DFT results

PBEsol gives LiCu2SbS4 (I-42m) a cell volume (16 atoms) of 315.4 Å³.
r2SCAN gives hexagonal scandium ruthenium telluride Sc₆RuTe₂ (P-62m) a unit-cell volume of 199.7 Å³ and a number of atoms in the cell of 9.
PET-OMat-S+D3(BJ) (machine-learned potential) gives monoclinic S₇SeW₄ (Cm) a conventional cell volume of 430.2 Å³ and a number of formula units Z of 2.
r2SCAN predicts that monoclinic indium scandium oxide InSc₃O₆ (Cm) has a unit cell volume (20 atoms) of 248.6 Å³.
r2SCAN predicts that pyrochlore lutetium titanate has a unit cell volume (88 atoms) of 999.7 Å³ and a volume per atom of 11.36 Å³.
r2SCAN gives rhombohedral BBr₂O₃RbZn₂ (R32) a conventional cell volume (hexagonal axes, 27 atoms) of 634.2 Å³.
GFN1-xTB (tight binding) gives orthorhombic Ge₇SiSn₂ (Imm2) a conventional cell volume of 508.0 Å³ and a number of formula units Z of 2.
PET-OMAD-S (machine-learned potential) predicts that monoclinic hafnium zirconium nitride HfZrN₂ (C2/m) has a unit cell volume of 277.9 Å³, a number of formula units Z of 6 and a volume per atom of 11.58 Å³.
r2SCAN gives Zn2Si2As3P (C2) a unit cell volume of 332.5 Å³ and a number of atoms in the cell of 16.
r2SCAN gives Ru2Ni (Cmcm) a volume of the unit cell (12 atoms) of 151.0 Å³.
PET-MAD-S 1.6 (machine-learned potential) predicts that Au4N3F3 (C2) has a volume of the unit cell of 293.2 Å³, a number of formula units Z of 2 and a volume per atom of 14.66 Å³.
rev-vdW-DF2 gives Ca3N2 (R-3c) a unit cell volume (hexagonal axes) of 538.2 Å³, a number of atoms in the cell of 30 and a volume per atom of 17.94 Å³.
PBEsol predicts that α-zirconium has a unit cell volume (2 atoms) of 44.93 Å³.
r²SCAN+rVV10 predicts that PbHg30Be8TcSe40 (P1) has a unit-cell volume (80 atoms) of 2085 Å³ and a volume per atom of 26.06 Å³.
vdW-DF3-opt2 gives monoclinic BrI₄Pb₂Rb (P2₁/c) a cell volume of 1200 Å³, a number of atoms in the cell of 32 and a volume per atom of 37.49 Å³.
r²SCAN+rVV10 predicts that monoclinic ruthenium tantalum oxide RuTaO₅ (P2₁/c) has a cell volume V (56 atoms) of 623.3 Å³ and a volume per atom of 11.13 Å³.
PET-OMat-S (machine-learned potential) gives CoPd (P4/mmm) a volume of the conventional unit cell of 26.62 Å³ and a number of atoms in the cell of 2.
r²SCAN+rVV10 predicts that orthorhombic HfMoTc intermetallic (Cmcm) has a unit cell volume (12 atoms) of 198.7 Å³ and a volume per atom of 16.56 Å³.
MACE-MPA-0 (machine-learned potential) predicts that Ag4BN2Cl (P4/mmm) has a conventional cell volume of 131.5 Å³ and a number of formula units Z of 1.
r2SCAN predicts that hexagonal CN₂TiW₂ (P-6m2) has a volume of the conventional unit cell (Z = 1) of 60.37 Å³.
optB88-vdW gives CoRhAs2 (Pmn21) a unit cell volume (8 atoms) of 121.9 Å³ and a volume per atom of 15.24 Å³.
PBEsol+SOC predicts that tetragonal Pb₂SSe (P4/mmm) has a unit cell volume of 107.5 Å³ and a number of atoms in the cell of 4.
r²SCAN+rVV10 predicts that CuFeS2 (P-4m2) has a volume of the unit cell (Z = 1) of 70.96 Å³ and a volume per atom of 17.74 Å³.
Stillinger-Weber (force field) gives monoclinic CdHgSeTe₃Zn₂ (Cm) a volume of the conventional unit cell of 472.9 Å³, a number of atoms in the cell of 16 and a volume per atom of 29.56 Å³.